| crystal | space group | system | theory | remark | result |
|---|---|---|---|---|---|
| Zr24RuW7N48 | Cm | - | DFT (r2SCAN) | the magnetic order is undecided | net magnetic moment 0.0 μB/atom |
| Ag2 Cu1 Sr8 | Cm, No. 8 | - | DFT (r2SCAN) | - | volume 42 Å³/atom |
| C12H18Cl4N4Zn | P-1 | - | r2SCAN+rVV10 shifted to the HSE06 gap | - | refractive index at long wavelengths 1.72; electronic permittivity 2.97; refractive index at 589 nm 1.77; birefringence at long wavelengths 0.166; birefringence at 589 nm 0.186; Abbe number 23 |
| Ca5 Ga2 Pt1 | I4/mcm, No. 140 | - | DFT (r2SCAN) | - | permittivity at 633 nm (ε1) -4.0; permittivity at 633 nm (ε2) 11 |
| Ag8 Ga1 In4 | Pmm2, No. 25 | - | DFT (r2SCAN) | - | field gradient Vzz (Ga) -7.55 ×10²¹ V/m²; field gradient's asymmetry (Ga) 0.26; quadrupole coupling size (Ga) 31.2 MHz; highest NQR line (Ga) 15.8 MHz |
| Ag1 In8 Y2 | P4/mmm, No. 123 | - | DFT (r2SCAN) | - | states at the Fermi level 0.37 per eV per atom |
| LaSc3Te6 | P21/m | - | r2SCAN+rVV10 | - | distance to the next valence band 0.33 eV |
| O6 Rb1 Sc1 Se2 | P63mc, No. 186 | - | DFT (r2SCAN) | signs depend on the cell's orientation | piezoelectric strain coefficient (d15) 25.2 pC/N; piezoelectric strain coefficient (d31) -1.3 pC/N; piezoelectric strain coefficient (d33) 17.0 pC/N |
| F1 La1 S1 | P-6m2, No. 187 | - | DFT (r2SCAN) | - | static dielectric constant 18 |
| Fe2SnP | Pmmn | - | DFT (r2SCAN) | - | bulk modulus 92 GPa |
| Co3 Fe5 | I4/mmm, No. 139 | - | DFT (r2SCAN) | - | width of hyperbolic range 0.00 eV; mean interband ε2 from 800 to 2500 nm 30 |
| Bi1 Cr4 O14 Rb1 | P21/c, No. 14 | hydrogen at an interstitial site (H_i) | r2SCAN with HSE06 band edges | - | transition level above valence band (+1/0) 2.16 eV; transition level below conduction band (+1/0) 1.26 eV |
| Y2ScRuGa3Ge2 | Amm2 | - | DFT (r2SCAN) | - | electron phonon coupling lambda 0.23; three lowest branches share of lambda 17 %; superconducting temperature 0.00 K; superconducting temperature anisotropic 0.00 K; Sommerfeld coefficient with phonon enhancement 6.4 mJ/(K² mol of formula units); states of both spins at Fermi level 0.25 per eV per atom |
| Ag1 O3 P1 | P21/c, No. 14 | strontium substituting for silver (Sr_Ag), at the allowed chemical potentials that minimize its formation energy | r2SCAN with HSE06 band edges | - | formation energy with Fermi level at valence band top (charge +1) -0.14 eV; formation energy with Fermi level at valence band top (charge -1) 5.76 eV |
| Ag1 Al1 Ba1 F6 | P312, No. 149 | - | DFT (r2SCAN) | - | bulk over shear modulus 4.10; longitudinal sound speed 4.17 km/s; transverse sound speed 1.79 km/s; mean sound speed 2.02 km/s; Debye temperature 238 K; minimum lattice thermal conductivity 0.67 W/(m K) |
| Ag1 Ga3 Y2 | P63/mmc, No. 194 | - | DFT (r2SCAN) | - | unscreened plasma energy of free electrons 2.19 eV; least unscreened plasma energy over polarisations 1.99 eV; lowest plasmon 13.55 eV; plasmonic quality −ε1/ε2 at 633 nm 0.12; sunlight absorbed by an opaque piece 45 %; daylight through a 10 nm film 28 % |
| Ga5 Ir3 | P-4n2, No. 118 | - | DFT (r2SCAN) | - | plasma frequency 1.15 eV; rms Fermi velocity 3.21 ×10⁵ m/s; resistivity times mean free path 152 ×10⁻¹⁶ Ω m²; lowest plasma frequency 1.09 eV; highest plasma frequency 1.25 eV; resistivity times mean free path along best axis 146 ×10⁻¹⁶ Ω m² |
| Cs2 F5 Hf1 K1 O1 | I4mm, No. 107 | - | DFT (r2SCAN) | - | mean Bader charge (Cs) 0.91 e; mean Bader charge (K) 0.89 e; mean Bader charge (Hf) 2.75 e; mean Bader charge (O) -1.32 e; mean Bader charge (F) -0.82 e |
| Ag1 Cr4 Cu1 Se8 | F-43m, No. 216 | - | DFT (r2SCAN) | - | elastic constant (C11) 101 GPa; elastic constant (C12) 62.6 GPa; elastic constant (C44) 24.3 GPa |
| Nb1 S2 Se2 Ta1 | Cm, No. 8 | superlattice, 1/1 stacking | HSE06+D3(BJ) | - | theoretical band gap 0.0 eV |
| Bi1 C2 Sc4 | R-3m, No. 166 | - | DFT (r2SCAN) | - | electrons per atom (filled shells, Sc 3d) 1.7; electrons per atom (filled shells, C 2p) 3.5; band centre from the Fermi level (filled shells, C 2p) -2.40 eV; electrons per atom (filled shells, Bi 6s) 1.8; band centre from the Fermi level (filled shells, Bi 6s) -11.50 eV; electrons per atom (filled shells, Bi 6p) 3.6 |
| YMn2Si2 | I4/mmm | (001) surface, ending in Y over Si and, on the other side, ending in Si over 2 Mn | DFT (r2SCAN) | - | mean surface energy 1.91 J/m²; mean tensile surface stress averaged over directions -0.1 N/m |
| Cs1 Li2 Sb1 | R-3m, No. 166 | - | r2SCAN+rVV10 | - | shear modulus 7 GPa; Young's modulus 17 GPa |
| permingeatite (Cu3SbSe4) | - | (112) slab | DFT (r2SCAN) | - | surface energy 0.3 J/m2 |